First-principles data

r2SCAN predicts that the Zn-Ga-Sn compound ZnGa2Sn (Cmcm) has an E_form of 0.15 eV/atom.